Compound; Symmetry; Method; Remark; Result
Li2ZnGeS4; #31; hybrid DFT (HSE06); -; conventional cell volume (Z = 2) 319.9 Å³
Hf3TiZr4N2; #69; DFT (r2SCAN); -; conventional cell volume (40 atoms) 721.2 Å³
Si8C2Sn3Ge3; #5; DFT-PBEsol; -; "conventional cell volume 631.8 Å³; number of atoms in the cell 32"
dicalcium germanide; #62; DFT (r2SCAN); -; "conventional cell volume (12 atoms) 332.6 Å³; volume per atom 27.72 Å³"
Ti4Co9Al3; #123; DFT (r2SCAN); -; conventional cell volume (Z = 1) 196.0 Å³
Cu2Sn; Fm-3m; WC; -; conventional cell volume (Z = 4) 217.8 Å³
Zr3ZnGa3; C2/m; DFT (r2SCAN); -; conventional cell volume (Z = 4) 513.5 Å³
Ni3CdZn2; #160; DFT (r2SCAN); -; "conventional cell volume (hexagonal axes) 236.5 Å³; number of formula units Z 3"
Pt2Pd3Si4; #156; DFT-PBEsol; -; "conventional cell volume 143.1 Å³; number of formula units Z 1"
Cu2CdSiTe4; #121; DFT-PBE; -; "conventional cell volume 461.1 Å³; number of atoms in the cell 16"
CuMnO(PO4); #15; r2SCAN+U; -; conventional cell volume (Z = 4) 353.9 Å³
Ru2VO4F2; Cmmm; r2SCAN+U; -; "conventional cell volume 394.2 Å³; number of atoms in the cell 36"
InGa2AlP4; #160; DFT-PBE; -; conventional cell volume (hexagonal axes, 24 atoms) 533.1 Å³
ThCdNAs; R-3m; DFT (r2SCAN); -; "conventional cell volume (hexagonal axes) 502.4 Å³; number of atoms in the cell 24"
ZnSc5N6; #160; DFT (r2SCAN); -; "conventional cell volume (hexagonal axes, Z = 3) 415.1 Å³; volume per atom 11.53 Å³"
TlCuPdF5; #74; DFT (r2SCAN); -; conventional cell volume (32 atoms) 495.4 Å³
rock-salt sodium bromide; #225; DFT-PBE; -; "conventional cell volume 221.3 Å³; number of formula units Z 4"
HfAu2; #139; PET-OMat-S (machine-learned potential); -; "conventional cell volume (Z = 2) 112.0 Å³; volume per atom 18.67 Å³"
VWS2Se2; #156; r2SCAN+rVV10; -; "conventional cell volume (6 atoms) 115.0 Å³; volume per atom 19.17 Å³"
Sr3Bi2Mn2O9; #44; DFT (r2SCAN); -; conventional cell volume (32 atoms) 469.1 Å³
Ir2GeB2; I4/mmm; DFT-PBEsol; -; "conventional cell volume (Z = 2) 115.0 Å³; volume per atom 11.50 Å³"
niobium(V) iodide; #2; DFT-PBE; -; "conventional cell volume (Z = 2) 558.5 Å³; volume per atom 46.54 Å³"
PbCdSnS3; #156; hybrid DFT (HSE06); -; "conventional cell volume (6 atoms) 142.5 Å³; volume per atom 23.75 Å³"
BaTaSbO6; #149; DFT (r2SCAN); -; conventional cell volume (9 atoms) 142.3 Å³
Hg2Zn3SSe4; R3m; PBEsol+D3(BJ); -; "conventional cell volume (hexagonal axes, 30 atoms) 702.1 Å³; volume per atom 23.40 Å³"
TaNbSb2; #44; DFT-PBEsol; -; "conventional cell volume 164.8 Å³; number of formula units Z 2"
Hf4AlP; #97; r2SCAN+rVV10; -; "conventional cell volume 223.1 Å³; number of formula units Z 2"
Rb2CeAs2O6; #164; DFT (r2SCAN); -; conventional cell volume (Z = 1) 229.1 Å³
Ga5C4; #5; DFT (r2SCAN); -; conventional cell volume (108 atoms) 1624 Å³
WMo2ReS8; P-6m2; GFN1-xTB (tight binding); doubtful: it relaxed to a cell whose proportions differ from the given one's by over 8%; "conventional cell volume 209.4 Å³; number of formula units Z 1; volume per atom 17.45 Å³"
TaNbMo2P4; #38; PET-OMat-S (machine-learned potential); -; "conventional cell volume 244.3 Å³; number of formula units Z 2; volume per atom 15.27 Å³"
cubic BaSnO3; Pm-3m; CHGNet 0.3.0 (machine-learned potential); -; conventional cell volume (5 atoms) 73.44 Å³